Calculated properties

At the r²SCAN level, NbPt8Ga2 [C2/m, No. 12] shows an unscreened Drude plasma energy of 3.05 eV, a minimum unscreened plasma energy over polarizations of 2.81 eV, a solar absorptance αs (opaque) of 40 %, a T_vis of a 10 nm film of 13 %, a width of the energy range where the principal components of Re ε differ in sign of 0.00 eV and an average interband ε₂ between 800 and 2500 nm of 42.

At the r²SCAN level, La3Ga2Al [P4/mmm, No. 123] shows a volume per atom of 27.1 Å^3/atom.

At the r2SCAN with HSE06 band edges level, an Al_i center in orthorhombic Li3AlF6 (growth conditions giving the lowest defect formation energy) (remark: further charges may be stable) shows a formation energy E_f of the defect with charge -3 for a Fermi level at the top of the valence band of 34.86 eV.

In the lab, Si0.5Ge0.5 (alloy, amorphous) shows an optical gap of 1.43 eV (film, hydrogenated a-Si,Ge:H, about 50 at.% Ge, magnetron sputtered, Tauc plot). At the DFT-LDA level, SiGe [P1] shows a computed largest spacing between adjacent energy levels near the Fermi level of 0.385 eV and a computed occupied-unoccupied gap of 0.385 eV.

At the MS2 level, Al2SiSe [I-42d, No. 122] (fixed Al2SiTe cell) shows a computed lowest direct bandgap of 1.857 eV.

At the SevenNet-l3i5 (machine-learned potential) level, anti-CdI2-type Ti2O [P-3m1] (-1% uniaxial strain along [1-100]) shows a strain energy per atom of 1.043 meV/atom and a uniaxial stress (tension positive) of -2.692 GPa.

At the r²SCAN level, SrBr2·H2O [Pnma] shows a highest LO frequency of the IR-active modes of 3698 1/cm.

At the r2SCAN+rVV10 with HSE06 band edges level, C vacancy in C20H14O2 [P-1] (site 2i at 0.25 0.27 0.47) shows an emission bandwidth at 300 K for electron capture by a center of charge +1 of 0.31 eV.